First-principles data

Li3Ge (Fm-3m) | r2SCAN | highest vibration at Γ, without the longitudinal shift 398 cm⁻¹ | lowest optical vibration 222 cm⁻¹ | root-mean-square frequency of the vibrations 290 cm⁻¹
CrVO4-type InPO4 | r²SCAN+rVV10 | highest vibration at Γ, without the longitudinal shift 1169 cm⁻¹ | strongest Raman line between 120 and 400 cm⁻¹ 243 cm⁻¹ | scattering efficiency of the strongest Raman line between 120 and 400 cm⁻¹ 49.6 10⁻⁹ per cm and steradian | scattering efficiency of all the Raman lines between 120 and 400 cm⁻¹, longitudinal ones aside 57.0 10⁻⁹ per cm and steradian | share of the strongest Raman line between 120 and 400 cm⁻¹ in the spectrum's area 29 %
BaCd2Zn2 (I4/mmm) | r2SCAN | highest vibration at Γ, without the longitudinal shift 141 cm⁻¹
LiAg2AlF6 (Fm-3m) | r2SCAN | highest vibration at Γ, without the longitudinal shift 588 cm⁻¹
Cs2PdTeSe (Imm2) | r²SCAN+rVV10 | highest vibration at Γ, without the longitudinal shift 213 cm⁻¹ | scattering efficiency of the strongest Raman line above 50 cm⁻¹ 576.6 10⁻⁹ per cm and steradian | scattering efficiency of all the Raman lines above 50 cm⁻¹, longitudinal ones aside 2303.1 10⁻⁹ per cm and steradian | share of the strongest Raman line in the area of all above 50 cm⁻¹, longitudinal ones aside 25 %
Ba2Pb(PO4)2 (R-3m) | r2SCAN | highest vibration at Γ, without the longitudinal shift 1063 cm⁻¹ | strongest Raman line between 120 and 400 cm⁻¹ 398 cm⁻¹ | scattering efficiency of the strongest Raman line between 120 and 400 cm⁻¹ 39.0 10⁻⁹ per cm and steradian | scattering efficiency of all the Raman lines between 120 and 400 cm⁻¹, longitudinal ones aside 89.5 10⁻⁹ per cm and steradian | share of the strongest Raman line between 120 and 400 cm⁻¹ in the spectrum's area 20 %
TiO(SeO4) (C2/c) | r²SCAN+rVV10 | highest vibration at Γ, without the longitudinal shift 1028 cm⁻¹
BaH2 (P4/nmm) | r²SCAN+rVV10 | highest vibration at Γ, without the longitudinal shift 1006 cm⁻¹ | frequency of the strongest infrared line 461 cm⁻¹ | share of the strongest infrared line in the strength of all 37 % | strength of the strongest infrared line 2450 km/mol per formula unit | strength per volume of all the infrared lines 118.82 km/mol per Å³